Se1 Ti3 in Cmcm, orthorhombic
functional: r²SCAN
energy of formation: -0.70 eV per atom

Cl2 Mn5 O12 Te4 in P2_1/c, monoclinic
functional: r²SCAN+U+rVV10
hole mass (along b): 4.6 m_e
hole mass (at 3° from [10−1]): 25 m_e

Mo2 Se6 W1 in P-6m2, hexagonal
functional: r²SCAN+rVV10
hole mass (in the ab plane): 0.90 m_e
hole mass (along c): 7.0 m_e

TiNb3O6 in R-3
functional: r²SCAN+U
isochoric specific heat at 298 K: 0.449 J/(g K)

a-Ge24As36Te40 (at.%)
functional: r²SCAN+rVV10
remark: a learned potential made the glass
density: 5.18 g/cm³

Mo(110) (Im-3m) on a CsBr(110) (Pm-3m) substrate
functional: r²SCAN+rVV10
shortest distance across: 2.78 Å
interface dipole: 2.60 eV

Mn1 O8 P2 Yb1 in P-1, triclinic
functional: r²SCAN+U
energy above hull: 46 meV/atom
density: 4.88 g/cm³
formation energy with spin-orbit coupling: -2.723 eV/atom

Cu3 Gd1 O8 Pb2 Sr2 in P4/mmm, tetragonal
functional: HSE06
calculated band gap: 2.24 eV

ScMnGa in Imma
functional: r²SCAN
remark: With all its spins parallel, the crystal lies 35 meV per spin above this order in r2SCAN, which is far less than in the model. So its spins don't follow the model, and none of these values can be relied on
mean spins with what they induce (Mn): 3.14 μB

Sc1 Se2 in P-1, triclinic
functional: r²SCAN+rVV10
energy above hull: 107 meV/atom
cohesive energy: 4.75 eV/atom
density: 4.46 g/cm³

La3 Pt2 Ru1 in P4/mmm, tetragonal
functional: r²SCAN
absorption of a small sphere in water (400 to 700 nm): 15 μm²/μm³
absorption of a small sphere in water (700 to 1350 nm): 5.7 μm²/μm³

Mo1 O5 Pa1 in C2/c, monoclinic
functional: r²SCAN
net moment: 0.00 μB per atom